DFT results

compound	method	remark	result
orthorhombic Pb3O4(100) covered by cubic Lu2Ti2O7(110)	r2SCAN+rVV10	-	work of separation 0.966 J m-2; closest atomic contact across the interface 2.05 Å; interfacial dipole -0.0642 eV
cubic InAs(110) covered by α-V3S(100)	r2SCAN+rVV10	this method failed a lab check: work of separation	work of separation 1.85 J m-2
ε-GaSe(0001) covered by rhombohedral AlF3(10-11)	r2SCAN+rVV10	-	work of separation 0.147 J m-2; closest atomic contact across the interface 3.06 Å; interfacial dipole 0.186 eV
two-layer HfTiTe4 slab	r2SCAN+rVV10	this method failed a lab check: work of separation	work of separation 0.331 J m-2
hexagonal VP(10-10) covered by tetragonal Ta2Ni(101)	r2SCAN+rVV10	-	work of separation 4.19 J m-2; closest atomic contact across the interface 2.10 Å; contact potential difference Φ(Ta2Ni) − Φ(VP) -0.472 eV
cubic Rb2Te(110) covered by cubic InP(110)	r2SCAN+rVV10	-	work of separation 0.57 J m-2; closest atomic contact across the interface 2.85 Å; interfacial dipole 1.90 eV
bilayer ZrTe2	r2SCAN+rVV10	this method failed a lab check: work of separation	work of separation 0.328 J m-2
Sr(111) on a β-YF3-structured YF3(010) substrate	r2SCAN+rVV10	this method failed its lab check	work of separation 0.55 J m-2; interfacial work of adhesion (bounded above by 2γ of the metal) 0.55 J m-2; angle of contact 74 degrees
stannite-type Ag2ZnSnS4(001) covered by monoclinic La2Si2O7(011)	r2SCAN+rVV10	-	work of separation 0.96 J m-2; closest atomic contact across the interface 2.31 Å; interfacial dipole -2.03 eV
zinc-blende BN(110) covered by cubic CaO(100)	r2SCAN+rVV10	-	work of separation 0.417 J m-2; closest atomic contact across the interface 2.88 Å; interfacial dipole -0.296 eV
cubic ScPd3(100) covered by monoclinic CuAl(001)	r2SCAN+rVV10	-	work of separation 4.56 J m-2; closest atomic contact across the interface 2.43 Å; contact potential difference Φ(CuAl) − Φ(ScPd3) -0.83 eV
monoclinic ScTaO4(110) covered by cubic PbS(110)	r2SCAN+rVV10	-	work of separation 0.549 J m-2; closest atomic contact across the interface 2.38 Å; interfacial dipole -0.111 eV
β-SiB3(110) covered by cubic Ar(111)	r2SCAN+rVV10	-	work of separation 0.172 J m-2; closest atomic contact across the interface 3.28 Å; interfacial dipole -0.280 eV
Be(0001) on a TiSi2(111) (C54 type) substrate	r2SCAN+rVV10	this method failed its lab check	work of separation 1.94 J m-2; interfacial work of adhesion (bounded above by 2γ of the metal) 1.94 J m-2; angle of contact 92 degrees
triclinic Nb2Se9(001) covered by face-centered cubic Pt(100)	r2SCAN+rVV10	this method failed a lab check: work of separation	work of separation 2.60 J m-2
NaCl-type NaI(110) covered by cubic LaN(100)	r2SCAN+rVV10	-	work of separation 0.38 J m-2; closest atomic contact across the interface 2.73 Å; interfacial dipole -0.57 eV
hexagonal Ti(10-11) covered by tetragonal PdHg(110), coincidence cell 4	r2SCAN+rVV10	-	work of separation 3.62 J m-2; closest atomic contact across the interface 2.59 Å; contact potential difference Φ(PdHg) − Φ(Ti) 0.557 eV
Pm-3m KTaO3(110) on Fd-3m Y2Ti2O7(110)	r2SCAN+rVV10	-	work of separation 1.30 J m-2; closest atomic contact across the interface 1.83 Å; interfacial dipole 0.668 eV
Nb(110) on a molybdenum disilicide-structured WSi2(001) substrate	r2SCAN+rVV10	this method failed its lab check	work of separation 4.48 J m-2; interfacial work of adhesion (bounded above by 2γ of the metal) 4.48 J m-2; angle of contact 36 degrees
F-43m ZnTe(110) on Fm-3m MnO(100), fit 2	r2SCAN+rVV10	-	work of separation 0.367 J m-2; closest atomic contact across the interface 3.11 Å; interfacial dipole -0.0267 eV
tetragonal Sn(100) covered by hexagonal Hf(10-11)	r2SCAN+rVV10	-	work of separation 3.11 J m-2; closest atomic contact across the interface 2.99 Å; contact potential difference Φ(Hf) − Φ(Sn) -0.09 eV
rhombohedral MgPSe3(0001) covered by body-centered cubic Ta(100)	r2SCAN+rVV10	this method failed a lab check: work of separation	work of separation 3.75 J m-2
α-CaF2(110) covered by rhombohedral BaTiO3(11-20), coincidence cell 2	r2SCAN+rVV10	-	work of separation 1.19 J m-2; closest atomic contact across the interface 2.09 Å; interfacial dipole 1.73 eV
F-43m BAs(111)B on P-6m2 InSe(0001)	r2SCAN+rVV10	-	work of separation 0.24 J m-2; closest atomic contact across the interface 3.50 Å
two-layer FeTe slab	r2SCAN+rVV10	this method failed a lab check: work of separation	work of separation 0.348 J m-2
F-43m AlAs(110) on Amm2 KNbO3(010)	r2SCAN+rVV10	-	work of separation 1.34 J m-2; closest atomic contact across the interface 1.83 Å; interfacial dipole 1.54 eV
P63/mmc InSe(0001) on F-43m GaAs(111)B	r2SCAN+rVV10	-	work of separation 0.34 J m-2; closest atomic contact across the interface 2.53 Å; interfacial dipole -0.56 eV
I4/mcm CuAl2(110) on P63/mmc WS2(0001)	r2SCAN+rVV10	this method failed a lab check: work of separation	work of separation 0.46 J m-2
trigonal Ge2As2Te5(0001) covered by rhombohedral Al2O3(0001)	r2SCAN+rVV10	-	work of separation 0.496 J m-2; closest atomic contact across the interface 2.92 Å; interfacial dipole 0.902 eV
orthorhombic Sc2S3(001) covered by cubic Si(110)	r2SCAN+rVV10	-	work of separation 1.40 J m-2; closest atomic contact across the interface 2.24 Å; interfacial dipole 0.848 eV
orthorhombic Ag2SO4(011) covered by cubic KHgF3(110)	r2SCAN+rVV10	-	work of separation 0.60 J m-2; closest atomic contact across the interface 2.21 Å; interfacial dipole 0.05 eV
Fm-3m Ir(100) on P42/mnm RuO2(110), fit 3	r2SCAN+rVV10	-	work of separation 2.72 J m-2; closest atomic contact across the interface 1.86 Å; contact potential difference Φ(Ir) − Φ(RuO2) 0.223 eV